Computed values

When cubic Bi4Pd3Zr3 [No. 220] is calculated with r²SCAN, the number of electrons in occupied 6p states per Bi atom is 3.5 and the DOS-weighted average of E − E_VBM over occupied Bi 6p states is -2.98 eV.

We ran r2SCAN+rVV10 on monoclinic YCe2Rb3Se6 [No. 12] and found that its number of electrons in occupied 4p states per Se atom is 4.9 and its DOS-weighted average of E − E_VBM over occupied Se 4p states is -2.67 eV.

We ran r²SCAN on orthorhombic ScAcO3 [No. 74] and found that its number of electrons in occupied 2p states per O atom is 4.8 and its DOS-weighted average of E − E_VBM over occupied O 2p states is -1.62 eV.

When hexagonal AuMg2 [No. 189] is calculated with r²SCAN, the number of electrons in occupied 5d states per Au atom is 9.8 and the centroid of the occupied Au 5d PDOS (EF = 0) is -5.24 eV.

When Cs2BeHfSe4 [Fddd] is calculated with r2SCAN+rVV10, the number of electrons in occupied 5p states per Cs atom is 6.0, the DOS-weighted average of E − E_VBM over occupied Cs 5p states is -7.98 eV, the number of electrons in occupied 5d states per Hf atom is 2.8, the number of electrons in occupied 4p states per Se atom is 4.7 and the DOS-weighted average of E − E_VBM over occupied Se 4p states is -1.67 eV.

We ran r2SCAN+rVV10 on monoclinic C10H10Na2O8S2 [No. 14] and found that its number of electrons in occupied 1s states per H atom is 0.6, its DOS-weighted average of E − E_VBM over occupied H 1s states is -6.06 eV, its number of electrons in occupied 2p states per C atom is 2.9, its DOS-weighted average of E − E_VBM over occupied C 2p states is -4.62 eV, its number of electrons in occupied 2p states per O atom is 4.9 and its DOS-weighted average of E − E_VBM over occupied O 2p states is -3.49 eV.

When Ca2BiNbO6 [Cmc21] is calculated with r²SCAN, the number of electrons in occupied 2p states per O atom is 5.0 and the DOS-weighted average of E − E_VBM over occupied O 2p states is -2.36 eV.

We ran r2SCAN+U on monoclinic RhCo3Cs2F12 [No. 12] and found that its number of electrons in occupied 5p states per Cs atom is 6.0, its centroid of the occupied Cs 5p PDOS (EF = 0) is -6.99 eV, its number of electrons in occupied 3d states per Co atom is 7.0, its centroid of the occupied Co 3d PDOS (EF = 0) is -3.45 eV, its number of electrons in occupied 4d states per Rh atom is 7.0 and its centroid of the occupied Rh 4d PDOS (EF = 0) is -2.14 eV.